DFT results

* Fm-3m lithium sulfide (111)/Pnma tin selenide (100) heterojunction: r2SCAN+rVV10 with HSE06 band edges E_v(Li₂S) - E_v(SnSe) -1.02 eV, E_c(Li₂S) - E_c(SnSe) 2.32 eV
* Fm-3m barium oxide (100)/F-43m gallium phosphide (100) heterojunction: r2SCAN+rVV10 with HSE06 band edges E_v(BaO) - E_v(GaP) -1.78 eV, E_c(BaO) - E_c(GaP) -0.76 eV
* R-3m RbDyS2(0001) on P42/nmc ZrO2(101): r2SCAN+rVV10 with HSE06 band edges (remark: 4f levels left out) E_v(RbDyS₂) - E_v(ZrO₂) 5.06 eV, E_c(RbDyS₂) - E_c(ZrO₂) 2.50 eV
* Fdd2 palladium tetrafluoride (110)/I-42d zinc tin phosphide (101) heterojunction: r2SCAN+rVV10 with HSE06 band edges E_v(PdF₄) - E_v(ZnSnP₂) -1.93 eV, E_c(PdF₄) - E_c(ZnSnP₂) -0.69 eV
* I4₁/a calcium tungstate (001)/Fm-3m praseodymium nitride (100) heterojunction: r2SCAN+rVV10 with HSE06 band edges (remark: 4f levels left out) E_v(CaWO₄) - E_v(PrN) -4.95 eV, E_c(CaWO₄) - E_c(PrN) 0.209 eV
* I-43m Li3NbO4(110) on Pnma LaYO3(100): r2SCAN+rVV10 with HSE06 band edges E_v(Li₃NbO₄) - E_v(LaYO₃) -1.03 eV, E_c(Li₃NbO₄) - E_c(LaYO₃) -1.90 eV
* F-43m indium phosphide (110)/P2₁/c Ba₃As₁₄(010) heterojunction: r2SCAN+rVV10 with HSE06 band edges E_v(InP) - E_v(Ba₃As₁₄) 0.841 eV, E_c(InP) - E_c(Ba₃As₁₄) 0.464 eV
* P4₂/mnm tin dioxide (100)/Immm CsS(011) heterojunction: r2SCAN+rVV10 with HSE06 band edges E_v(SnO₂) - E_v(CsS) -2.89 eV, E_c(SnO₂) - E_c(CsS) -2.74 eV
* Fmmm Cs₂P₃(111)/I-42d copper indium diselenide (101) heterojunction: r2SCAN+rVV10 with HSE06 band edges E_v(Cs₂P₃) - E_v(CuInSe₂) 1.04 eV, E_c(Cs₂P₃) - E_c(CuInSe₂) 1.68 eV
* F-43m aluminum antimonide (100)/F-43m gallium antimonide (100) heterojunction, fit 2: r2SCAN+rVV10 E_v(AlSb) - E_v(GaSb) -0.46 eV; vs experiment: the interface of GaSb with AlSb: valence band offset 0.4 eV (GaSb's edge is the higher, 300 K)
* P4₂/mnm magnesium antimonate (100)/Pm-3m barium zirconate (100) heterojunction: r2SCAN+rVV10 with HSE06 band edges E_v(MgSb₂O₆) - E_v(BaZrO₃) -1.12 eV, E_c(MgSb₂O₆) - E_c(BaZrO₃) -2.52 eV
* F-43m copper(I) bromide (110)/F-43m SiGe(110) heterojunction, fit 2: DFT-HSE06 (remark: this method missed its lab check) E_v(CuBr) - E_v(SiGe) -0.22 eV, E_c(CuBr) - E_c(SiGe) 0.93 eV